First-principles data

According to r²SCAN, MgHf5Pd6 [Immm] has a L* (CIELAB colour) of 72, an a* value of 5, a CIELAB b* of 15 and a C* of 16. At the r²SCAN level, CaIrGaAl [C2/m] shows a L* (CIELAB colour) of 77, an a* value of 4, a CIELAB b* of 9 and a C* of 10. At the r²SCAN level, Sc3Zn4Ge4 [C2/m] shows a L* (CIELAB colour) of 78, an a* value of -1, a CIELAB b* of -1 and a C* of 2. According to r²SCAN, SrCaZn₃ [Cmcm] has a L* (CIELAB colour) of 87, an a* value of 0.00, a CIELAB b* of 3 and a C* of 3. According to r²SCAN, TaMo₇ [Pmmm] has a L* (CIELAB colour) of 81, an a* value of 0.00, a CIELAB b* of -1 and a C* of 1. According to r²SCAN, Y₂CoRuSi₂ [P4̄m2] has a L* (CIELAB colour) of 73, an a* value of -2, a CIELAB b* of 0.00 and a C* of 2. At the r²SCAN level, Ba2Rh12Si7 [P-6] shows a L* (CIELAB colour) of 79, an a* value of 1, a CIELAB b* of 3 and a C* of 3. At the r²SCAN+rVV10 level, CsYbS₂ [R3̄m] shows a L* (CIELAB colour) of 44, an a* value of 4, a CIELAB b* of -10 and a C* of 10. At the r²SCAN level, Rh₃Ir₃Pt [R3̄] shows a L* (CIELAB colour) of 91, an a* value of -1, a CIELAB b* of 2 and a C* of 2. According to r²SCAN, In₈Sn₃ [C2/m] has a L* (CIELAB colour) of 94, an a* value of 0.00, a CIELAB b* of -1 and a C* of 1. According to r²SCAN, SrPd₃Al₂ [P6/mmm] has a L* (CIELAB colour) of 87, an a* value of -1, a CIELAB b* of 12 and a C* of 12. At the r²SCAN level, NpRhIr₂B₂ [Cmmm] shows a L* (CIELAB colour) of 78, an a* value of 1, a CIELAB b* of 4 and a C* of 4. At the r²SCAN+rVV10 level, Ba₆Bi₃O₂ [I4/mmm] shows a L* (CIELAB colour) of 58, an a* value of -1, a CIELAB b* of -4 and a C* of 4. According to r²SCAN, full-Heusler Ru₂VGa has a L* (CIELAB colour) of 85, an a* value of 1, a CIELAB b* of -3 and a C* of 3. According to r²SCAN, IrPtZnGa [Pmmm] has a L* (CIELAB colour) of 77, an a* value of 0.00, a CIELAB b* of 4 and a C* of 4. According to r²SCAN, VMoRhIr [Pmmm] has a L* (CIELAB colour) of 85, an a* value of -1, a CIELAB b* of 0.00 and a C* of 1.